DFT results

crystal; space group; case; theory; remark; result
antifluorite dilithium sulfide; -; -; hybrid DFT (HSE06); -; calculated smallest valence-to-conduction band separation at the same k-point 5.35 eV
Cs4Ge2S7; C2/c; -; r2SCAN+rVV10; -; formation energy from the elements -1.1 eV atom⁻¹
SnZr3CGe3; P3m1; -; DFT (LDA); -; electronic DOS in a window of about ±0.2 eV centered on the Fermi energy 0.530 states/eV per atom
K2Pt(NO2)3Cl3; P21/m; -; DFT (r2SCAN); -; "energy above the ground-state hull 5 meV/atom; cohesive energy (E_coh) 3.73 eV atom⁻¹; mass density 3.20 g/cm³; E_form (SOC) -0.885 eV atom⁻¹"
MgRh4Zn3; R-3m; -; DFT (r2SCAN); -; "interband contribution to ε2 at 0.5 eV 43; interband contribution to ε2 at 0.75 eV 24; interband contribution to ε2 at 1 eV 17; interband contribution to ε2 at 1.25 eV 11; interband contribution to ε2 at 1.5 eV 8.5; interband contribution to ε2 at 2 eV 9.6"
Na3Sc3ZrSe8; R-3m; -; DFT (r2SCAN); -; average electron effective mass 0.89 m_e
In4C; P2/c; -; DFT (r2SCAN); -; "mass density 6.61 g/cm³; cohesive energy (E_coh) 3.42 eV atom⁻¹; density of states at the Fermi level 0.37 per eV per atom"
Sr3LaMn2Ti2O12; R-3m; -; r2SCAN+U; -; "lanthanum 5d occupation number per atom 1.1; DOS-weighted average of E − E_VBM over occupied La 5d states -3.77 eV; lanthanum 4f occupation number per atom 0.2; DOS-weighted average of E − E_VBM over occupied La 4f states -2.73 eV; manganese 3d occupation number per atom 4.8; DOS-weighted average of E − E_VBM over occupied Mn 3d states -4.51 eV"
MgPd4Sn3; I4/mmm; -; DFT (r2SCAN); -; "C11 161 GPa; C12 90.9 GPa; C13 105 GPa; C33 145 GPa; C44 26.5 GPa; C66 18.4 GPa"
BaTaNbO6; Cm; +0.75% strain applied along the [001] axis; r2SCAN+SOC; -; volume 16 Å^3/atom
MoRhPt6; C2/m; -; DFT (r2SCAN); -; "C11 417 GPa; C12 228 GPa; C13 190 GPa; C22 403 GPa; C23 226 GPa; C33 432 GPa"
Na3Mn3GeO8; C2/m; -; r2SCAN+U; -; "electric field gradient Vzz at Ge 10.0 ×10²¹ V/m²; germanium electric field gradient (EFG) asymmetry parameter 0.28; Ge quadrupolar coupling constant CQ (absolute value) 47.5 MHz; position of the highest-frequency peak in the germanium NQR spectrum 7.87 MHz"
InGaAl2P2Sb2; P2; -; SCAN+rVV10; -; volume 26 Å^3/atom
Cu2MgTiS4; I-42m; Cu-on-Mg antisite, in the growth environment that most promotes this defect; r2SCAN with HSE06 band edges; further charges may be stable; formation energy (charge -1, Fermi level at VBM) 0.80 eV
Li5AlS4; P21/m; conduction electrons; HSE06+SOC; -; "thermopower S with 1e+18 carriers/cm³ at 900 K -642 uV/K; thermopower S with 1e+19 carriers/cm³ at 900 K -445 uV/K; thermopower S with 1e+20 carriers/cm³ at 900 K -258 uV/K; thermopower S with 1e+21 carriers/cm³ at 900 K -104 uV/K"
NbV3O8; P2/m; -; r2SCAN+U; -; "shear elastic modulus 108 GPa; Young's modulus 277 GPa"